DFT results

triclinic C18H20N2NiO4 (space group P-1)
functional: r²SCAN+rVV10
electric field gradient Vzz at N: 8.80 ×10²¹ V/m²
asymmetry parameter of the electric field gradient at N: 0.30
abs(CQ) for N: 4.35 MHz
highest N NQR frequency: 3.59 MHz
electric field gradient Vzz at Ni: -20.1 ×10²¹ V/m²
asymmetry parameter of the electric field gradient at Ni: 0.30

GdFeO3-type BiO3Rh
functional: r²SCAN with spin–orbit coupling
remark: The undoped crystal's own electrons and holes change the coefficient by 10 μV/K or more up to 10¹⁹ per cm³ at 600 K and up to 10²⁰ at 900 K, and the second set's often at heavier doping and lower temperature too. Those values, of which some even have their sign reversed, hang on the gap, and on giving electrons and holes the same relaxation time. r2SCAN usually makes a gap too narrow. HSE06 gives these bands a gap of 1.65 eV
σa/τ (undoped, 300 K): 5.6e-05 ×10¹⁸ per Ω m s
σa/τ (undoped, 600 K): 0.055 ×10¹⁸ per Ω m s
σa/τ (undoped, 900 K): 0.67 ×10¹⁸ per Ω m s
b-axis electrical conductivity per relaxation time σ/τ of the undoped material at 300 K: 4e-05 ×10¹⁸ per Ω m s
b-axis electrical conductivity per relaxation time σ/τ of the undoped material at 600 K: 0.035 ×10¹⁸ per Ω m s
b-axis electrical conductivity per relaxation time σ/τ of the undoped material at 900 K: 0.42 ×10¹⁸ per Ω m s

orthorhombic selenium(IV) fluoride (space group P212121)
functional: r²SCAN+rVV10
Se 4p orbital occupancy per atom: 1.7
occupied Se 4p band center relative to the valence band maximum: -5.47 eV
F 2p orbital occupancy per atom: 5.4
occupied F 2p band center relative to the valence band maximum: -3.13 eV

Ca3LaS4 (space group Cmmm)
functional: r2SCAN
La 5d orbital occupancy per atom: 2.1
La 4f orbital occupancy per atom: 0.2
occupied La 4f band centre relative to EF: -3.74 eV
S 3p orbital occupancy per atom: 5.2
occupied S 3p band centre relative to EF: -4.54 eV

tetragonal lithium hexafluororhodate(IV) (space group P42/mnm), neutral vacant F site (Va_F), site 8j at 0.3 0.3 0.34, F-rich
functional: r2SCAN
formation energy without structural relaxation: 3.62 eV
ΔM_net: -1 μB

orthorhombic Am4AuPd3 (space group Pmm2)
functional: r2SCAN
magnitude of the Am spin magnetic moment with spin-orbit coupling: 6.20 μB
total spin magnetic moment with spin-orbit coupling: 27.21 μB per formula unit

orthorhombic AlCa2Pd2 (space group Fdd2)
functional: r2SCAN
L* value: 83
CIE 1976 a* coordinate: 0.00
CIE b*: 12
C*: 12

trigonal Hf2N3Y (space group P-3m1)
functional: r2SCAN
interband part of Im ε(ω) at a photon energy of 3 eV: 0.52
interband part of Im ε(ω) at a photon energy of 5 eV: 3.9

Ba2As2Te5 (space group P21)
functional: HSE06
computed minimum direct band gap: 0.71 eV
computed Eg (with SOC): 0.65 eV
computed min. direct gap (incl. SOC): 0.65 eV

monoclinic Ga2SY4 (space group C2/m)
functional: r2SCAN
atomic volume: 25 A^3/atom

tetragonal AuGaNi2 (space group P4/mmm)
functional: r2SCAN
modulus of elasticity in shear: 73.6 GPa
Young's modulus: 195 GPa
transverse contraction ratio: 0.32
calculated density: 12.3 g cm⁻³
bulk modulus B: 185 GPa
universal anisotropy factor AU: 0.73

hexagonal Li2NbO4Ta (space group P-6m2)
functional: r²SCAN shifted to the HSE06 gap
computed absorption threshold measured from the band-gap energy: 0.01 eV
absorption threshold for vertical transitions at α = 10 μm⁻¹: 2.81 eV
optical absorption coefficient for vertical transitions at a wavelength of 589 nm: 0.00 per μm
photovoltaic efficiency limit of a 0.5 μm film from direct optical transitions: 16.3 %

monoclinic AgSn (space group P21/m)
functional: r2SCAN
formation enthalpy: 0.1 eV/atom

In3SnO6 (space group R-3)
functional: r2SCAN
atomic volume: 14 A^3/atom

tetragonal Ni2TaW5 (space group P-4m2)
functional: OFR2
density of states N(E) averaged over approximately EF ± 0.2 eV: 1.177 states/eV per atom

trigonal MnO6SnW (space group P-31c)
functional: r²SCAN+U
electric field gradient Vzz at W: 12.8 ×10²¹ V/m²
asymmetry parameter of the electric field gradient at W: 0.00
electric field gradient Vzz at O: -4.25 ×10²¹ V/m²
asymmetry parameter of the electric field gradient at O: 0.68
abs(CQ) for O: 2.63 MHz
highest O NQR frequency: 0.734 MHz

monoclinic Ga3Ni2Sc2 (space group C2/m)
functional: r2SCAN
Fermi-level density of states: 0.72 per eV per atom

orthorhombic NbRh3Sn2 (space group Imma)
functional: r2SCAN
interband part of Im ε(ω) at a photon energy of 0.5 eV: 57
interband part of Im ε(ω) at a photon energy of 0.75 eV: 57
interband part of Im ε(ω) at a photon energy of 1 eV: 44
interband part of Im ε(ω) at a photon energy of 1.25 eV: 31
interband part of Im ε(ω) at a photon energy of 1.5 eV: 25
interband part of Im ε(ω) at a photon energy of 2 eV: 24

orthorhombic O4PtV (space group Cmmm), temperature: 300, mass of: Pt, mass: 51.0
functional: Boltzmann equation in the hybrid HSE06, with Pt's mass set to 51
remark: without scattering by spins
average lattice thermal conductivity at 300 K from the Boltzmann transport equation (HSE06, mass of one element changed): 44.01 W/m-K
largest principal value of the HSE06 BTE lattice thermal conductivity tensor at 300 K after mass substitution on one element: 66.83 W/m-K
lattice thermal conductivity along the least conductive direction at 300 K (BTE, HSE06, atomic mass of one element changed): 29.07 W/m-K
phonon thermal conductivity anisotropy (highest/lowest direction) at 300 K from the Boltzmann equation in HSE06, with mass substitution on one element: 2.30
HSE06-BTE mean phonon thermal conductivity κph at 300 K with no isotope disorder and the mass of one element substituted: 44.14 W/m-K
lattice thermal conductivity along the a axis at 300 K from the Boltzmann transport equation using HSE06, with the mass of one element altered: 36.12 W/m-K

tetragonal CsO2Sc (space group I-42d)
functional: r2SCAN
energy spacing of the two uppermost valence bands: 0.00 eV

orthorhombic AgRb3Si4 (space group Pmmn)
functional: r2SCAN
convex hull distance ΔE_hull: 0.0 meV per atom
crystal binding energy relative to isolated atoms: 3.09 eV/atom
calculated density: 3.07 g cm⁻³

tetragonal Fe6MoSi4W (space group I4/mmm)
functional: SCAN
remark: doubtful: it includes the strain energy of another functional's geometry
formation energy referenced to the P4/mmm phases of WFe3Si2 and MoFe3Si2: -0.652 meV per atom

orthorhombic BaMn3O4 (space group Cmmm)
functional: r2SCAN
remark: doubtful
density of states N(E) averaged over approximately EF ± 0.2 eV: 0.357 states/eV per atom
DOS spin polarization near EF: -7.56 %

(101) tetragonal SiTi3 surface (space group P42/n)
functional: r2SCAN
γ_surf: 2.0 J/m^2